Computed values

* MgTa$_2$O$_6$ [P321, No. 150]: DFT-r2SCAN constant-volume heat capacity at 50 K 18.9 J/(mol K), constant-volume heat capacity at 100 K 56.7 J/(mol K), constant-volume heat capacity at 200 K 126.0 J/(mol K), constant-volume heat capacity at 298 K 164.7 J/(mol K), constant-volume heat capacity at 600 K 205.2 J/(mol K), constant-volume heat capacity at 1000 K 216.9 J/(mol K)
* amorphous B54Al28Mg13Si5 oxynitride with 25% N: r2SCAN+rVV10 (remark: a learned potential made the glass) S$_{vib}$(300 K) 1.47 k_B per atom, zero-point energy (ZPE) 114 meV/atom
* ZrNiP [P6$_3$/mmc, No. 194]: PBEsol+DMFT Sommerfeld constant 5.277 mJ/(mol K²)
* CrFeB$_8$ [Pmn2$_1$, No. 31], under 8 GPa pressure: PBEsol+DMFT Sommerfeld constant 4.49 mJ/(mol K²)
* Ca3In2Bi4 [Pnnm]: r2SCAN+rVV10 energy above the convex hull 4 meV/atom, energy of cohesion 3.13 eV/atom, density of states at the Fermi energy 0.03 per eV per atom, bare linear specific-heat coefficient γ$_b$ 0.63 mJ/(mol K²), crystallographic density D$_x$ 6.78 g/cm^3, DFT+SOC formation energy -0.665 eV/atom
* SnIrS$_3$ [P2$_1$/m, No. 11]: r2SCAN+rVV10 energy above the convex hull 120 meV/atom, energy of cohesion 4.49 eV/atom, density of states at the Fermi energy 0.29 per eV per atom, bare linear specific-heat coefficient γ$_b$ 3.45 mJ/(mol K²), crystallographic density D$_x$ 6.71 g/cm^3, DFT+SOC formation energy -0.430 eV/atom
* CaAs2O6 [P63/mcm]: DFT-r2SCAN vib. entropy (50 K) 5.4 J/(mol K), vib. entropy (100 K) 26.1 J/(mol K), vib. entropy (200 K) 80.1 J/(mol K), vib. entropy (298 K) 134.1 J/(mol K), vib. entropy (600 K) 261.0 J/(mol K), vib. entropy (1000 K) 368.1 J/(mol K)
* Ca$_3$Sc$_2$HfAs$_6$ [C2/m, No. 12]: DFT-r2SCAN energy above the convex hull 64 meV/atom, energy of cohesion 4.51 eV/atom, density of states at the Fermi energy 0.35 per eV per atom, bare linear specific-heat coefficient γ$_b$ 9.8 mJ/(mol K²), crystallographic density D$_x$ 5.01 g/cm^3, DFT+SOC formation energy -1.351 eV/atom
* 1T-VSe$_2$: PBEsol+DMFT Sommerfeld constant 12.096 mJ/(mol K²)
* amorphous Y$_{0.49}$Hf$_{0.28}$Ta$_{0.23}$O$_{1.87}$: r2SCAN+rVV10 (remark: a learned potential made the glass) S$_{vib}$(300 K) 2.49 k_B per atom, zero-point energy (ZPE) 65.2 meV/atom
* La$_5$Si$_5$I$_3$ [C2/m, No. 12]: r2SCAN+rVV10 energy above the convex hull 0.0 meV/atom, energy of cohesion 4.98 eV/atom, density of states at the Fermi energy 0.34 per eV per atom, bare linear specific-heat coefficient γ$_b$ 10.4 mJ/(mol K²), crystallographic density D$_x$ 5.32 g/cm^3, DFT+SOC formation energy -1.159 eV/atom
* Gd8CrTe13Cl [Cmc21]: r2SCAN+rVV10 energy above the convex hull 0.0 meV/atom, energy of cohesion 4.72 eV/atom, density of states at the Fermi energy 0.03 per eV per atom, bare linear specific-heat coefficient γ$_b$ 1.6 mJ/(mol K²), crystallographic density D$_x$ 7.51 g/cm^3, DFT+SOC formation energy -1.585 eV/atom
* stannite-type Cu$_2$FeGeS$_4$: DFT-r2SCAN vib. entropy (50 K) 24.0 J/(mol K), vib. entropy (100 K) 75.2 J/(mol K), vib. entropy (200 K) 167.2 J/(mol K), vib. entropy (298 K) 235.2 J/(mol K), vib. entropy (600 K) 367.2 J/(mol K), vib. entropy (1000 K) 467.2 J/(mol K)
* MgCuSn [P6$_3$mc, No. 186]: DFT-r2SCAN energy above the convex hull 94 meV/atom, energy of cohesion 3.05 eV/atom, density of states at the Fermi energy 0.45 per eV per atom, bare linear specific-heat coefficient γ$_b$ 3.21 mJ/(mol K²), crystallographic density D$_x$ 5.89 g/cm^3, DFT+SOC formation energy -0.095 eV/atom
* Y$_2$NiTe [Cmcm, No. 63]: DFT-r2SCAN energy above the convex hull 76 meV/atom, energy of cohesion 4.71 eV/atom, density of states at the Fermi energy 0.59 per eV per atom, bare linear specific-heat coefficient γ$_b$ 5.60 mJ/(mol K²), crystallographic density D$_x$ 6.07 g/cm^3, DFT+SOC formation energy -0.918 eV/atom
* Al$_4$TaNb$_3$O$_{16}$ [P2, No. 3]: r2SCAN, quasi-harmonic to first order, at constant pressure, with the electrons' part, if any constant-pressure heat capacity C$_p$ at 300 K computed with the r2SCAN functional 425 J/(mol K)